DFT results

Na₃Tl₃SnCl₈ in R3̄m, #166; r²SCAN+rVV10; formation energy: -1.54 eV per atom
B5AlP5As in P3m1, +1.5% uniaxial strain along [11-20]; r2SCAN meta-GGA; volume: 13.4 Å³ per atom
Y2MoO3(SeO3)3 in P-1, interstitial O; r²SCAN with HSE06 band edges (remark: further charges may be stable); unpaired electrons (charge +1): 1; unpaired electrons (charge -2): 0.00
Ca₃TiNb₃N₈ in R3̄m, #166; r2SCAN meta-GGA; bulk modulus: 185 GPa
β-Al₀.₂₅In₀.₅Ga₁.₂₅O₃/β-Al₁.₂₅In₀.₂₅Ga₀.₅O₃ heterojunction, strained to β-Ga₂O₃ (010); a dielectric-dependent hybrid + SOC (remark: this method failed a lab check: barrier for holes); hole barrier from the first layer into the second: 0.250 eV
YAg₂Ge₂ in I4/mmm, #139; r2SCAN meta-GGA; colour CIELAB (L*): 74; colour CIELAB (a*): 0.00; colour CIELAB (b*): 0.00; colour CIELAB (C*): 0.00
Sc₃AsS₂ in P3̄m1, #164; HSE06 hybrid DFT; calculated band gap: 0.00 eV
BaAu₂SiSe₃S in P1, #1, conduction electrons; r²SCAN + SOC; highest power factor over relaxation time (with a coefficient of at least 100 microvolt per K, 300 K): 2.3 ×10¹⁰ W/(m K² s); highest power factor over relaxation time (with a coefficient of at least 100 microvolt per K, 600 K): 7.4 ×10¹⁰ W/(m K² s); highest power factor over relaxation time (with a coefficient of at least 100 microvolt per K, 900 K): 20 ×10¹⁰ W/(m K² s)
NiRh₂S₂ in Ibam, #72; r2SCAN meta-GGA; reflectance (450 nm): 58 %; reflectance (550 nm): 63 %; reflectance (633 nm): 63 %; reflectance (650 nm): 63 %
MoPt₂ in I4/mmm, #139; optB86b-vdW; formation energy: -0.23 eV per atom
La₄NiGa₁₂ in Im3̄m, #229; r2SCAN meta-GGA; plasma frequency: 3.40 eV; rms Fermi velocity: 5.85 ×10⁵ m/s; resistivity times mean free path: 26.5 ×10⁻¹⁶ Ω m²
Ca2ZnSbAs in P21/m; r²SCAN+rVV10; mean on site force constant (Ca): 64 N/m; mean on site force constant (Zn): 97 N/m; mean on site force constant (Sb): 88 N/m; mean on site force constant (As): 128 N/m
La₂TiPdAs₂O₂ in P4̄m2, #115; r2SCAN meta-GGA; field gradient Vzz (La): 6.74 ×10²¹ V/m²; field gradient's asymmetry (La): 0.41; quadrupole coupling size (La): 33.6 MHz; highest NQR line (La): 7.07 MHz; field gradient Vzz (Ti): 3.43 ×10²¹ V/m²; field gradient's asymmetry (Ti): 0.00
ordered In₀.₅Al₀.₅Sb in P4̄m2, #115, -1% biaxial strain in the (001) plane; r2SCAN meta-GGA; volume: 31.9 Å³ per atom
CsAg₅Te₃ in P4₂/mnm, #136, on the r2SCAN+rVV10 structure; G0W0@HSE06; calculated band gap: 0.72 eV
ordered NbW₀.₅Mo₀.₅ in Fm3̄m, #225; SevenNet-0 (machine-learned potential); volume: 17.0 Å³ per atom
CuOsCl6 in C2/m, 189Os Mössbauer spectrum; r²SCAN+rVV10; isomer shift against a source of ¹⁸⁹Ir (Os): 0.99 mm/s
ScZnGaAl in Pmmm, #47; r2SCAN meta-GGA; field gradient Vzz (Sc): -0.19 ×10²¹ V/m²; field gradient's asymmetry (Sc): 0.59; quadrupole coupling size (Sc): 1.03 MHz; highest NQR line (Sc): 0.213 MHz; field gradient Vzz (Zn): 2.52 ×10²¹ V/m²; field gradient's asymmetry (Zn): 0.86
Hf₄PdZn in Cmmm, #65; r2SCAN meta-GGA; mean Bader basin volume (Hf): 17.8 Å³; mean Bader basin volume (Pd): 23.5 Å³; mean Bader basin volume (Zn): 19.2 Å³
InBN2 in I-42d; DFT (PBEsol); lowest optical phonon at the zone centre (negative if imaginary): 180.1 cm⁻¹
Sr₇Ga₄TiTa₄O₂₄ in R3, #146; r2SCAN meta-GGA; volume: 12.3 Å³ per atom
Sr₂RhSe₃F in Pc, #7; r2SCAN meta-GGA; density: 5.38 g/cm³; energy above competing phases: 66 meV/atom
La₂YbS₄ in I4̄2d, #122; r2SCAN meta-GGA; mean Bader charge (La): 1.88 e; mean Bader charge (Yb): 1.58 e; mean Bader charge (S): -1.33 e
CuAuZnGeSe₄ in I4̄, #82; DFT (PBEsol); volume: 22.7 Å³ per atom
Cu₂C₅NH₄SCl in Pc, #7; r²SCAN shifted to the HSE06 gap; refractive index at long wavelengths: 2.04; electronic permittivity: 4.16; refractive index at 589 nm: 2.16; birefringence at long wavelengths: 0.360; birefringence at 589 nm: 0.468; Abbe number: 8.9
Na₂SiN₂ in Ibam, #72; r²SCAN shifted to the HSE06 gap; refractive index at 589 nm (along a): 1.88; refractive index at 589 nm (along b): 1.82; refractive index at 589 nm (along c): 1.95
YScO4 in Cm, at 9 GPa; DFT (PBEsol); volume: 11.0 Å³ per atom
BeSi₂O₅ in Pnma, #62; r2SCAN meta-GGA; formation energy: -2.87 eV per atom
zinc-blende MgSe in F-43m, Zn on Mg's site; r²SCAN+rVV10 with HSE06 band edges; zero phonon line (electron capture at charge +1): 3.48 eV; relaxation energy (electron capture at charge +1): 0.50 eV; mean phonon energy (electron capture at charge +1): 29 meV; lower bound on the Huang Rhys factor (electron capture at charge +1): 17.3; classical barrier to nonradiative capture (electron capture at charge +1): 4.38 eV; emission peak if radiative (electron capture at charge +1): 2.97 eV
Cd8S6SeTe in R3m, +2% uniaxial strain along [0001], other dimensions held; DFT-LDA; calculated band gap: 0.00 eV
Sc₂Ir₃Si in P6₃/mmc, #194, 193Ir Mössbauer spectroscopy; r2SCAN meta-GGA; isomer shift against Ir metal (Ir): 0.70 mm/s
LaRu₂Ga₃ in Cmcm, #63; r2SCAN meta-GGA; interband ε2 (3 eV): 9.1; interband ε2 (5 eV): 8.9